First-principles data

When TaRu3 (#139) is calculated with PBEsol with spin–orbit coupling, the ħω_p,a is 6.3 eV and the Drude plasma energy ħω_p in the c direction is 5.0 eV. When MgNi2Sb (Fm-3m) is calculated with DFT-r2SCAN, the ħω_p is 5.7 eV, the rms electron speed at E_F is 0.67 ×10⁶ m/s, the density of states at the Fermi level for both spins is 0.40 per eV per atom, the electron-phonon coupling strength is 0.57, the transport EPC parameter is 0.65 and the energy below which phonons contribute 50% of the transport coupling constant λ_tr is 8.7 meV. When Tm2Ni2Sn (#127) is calculated with DFT-r2SCAN, the ħω_p is 4.3 eV, the rms electron speed at E_F is 0.49 ×10⁶ m/s, the density of states at the Fermi level for both spins is 0.55 per eV per atom, the electron-phonon coupling strength is 0.39, the transport EPC parameter is 0.40 and the energy below which phonons contribute 50% of the transport coupling constant λ_tr is 13 meV. We ran DFT-r2SCAN on CaZn (Cmcm) and found that its ħω_p,a is 5.1 eV, its b-axis plasma energy is 3.8 eV and its Drude plasma energy ħω_p in the c direction is 6.3 eV. When Y2NiZn (P21/m) is calculated with DFT-r2SCAN, the ħω_p is 3.0 eV, the rms electron speed at E_F is 0.29 ×10⁶ m/s, the density of states at the Fermi level for both spins is 0.88 per eV per atom, the electron-phonon coupling strength is 0.55, the transport EPC parameter is 0.55 and the energy below which phonons contribute 50% of the transport coupling constant λ_tr is 13 meV. We ran DFT-PBEsol on Ni7Pt (Fm-3m) and found that its majority-spin plasma energy is 4.2 eV, its majority-spin electronic density of states N_↑(E_F) is 0.17 per eV per atom, its λ_ep for majority-spin carriers is 0.066, its spin-resolved λ_tr for the majority channel is 0.067, its ω_p for minority-spin electrons is 4.3 eV and its Fermi-level DOS of minority-spin electrons is 1.51 per eV per atom. We ran DFT-r2SCAN on LuAgSn (P-62m) and found that its ħω_p is 1.9 eV, its rms electron speed at E_F is 0.49 ×10⁶ m/s, its density of states at the Fermi level for both spins is 0.12 per eV per atom, its electron-phonon coupling strength is 0.12, its transport EPC parameter is 0.13 and its energy below which phonons contribute 50% of the transport coupling constant λ_tr is 9.7 meV. When CaPt5 (#191) is calculated with DFT-r2SCAN, the ħω_p,a is 4.7 eV and the Drude plasma energy ħω_p in the c direction is 5.8 eV.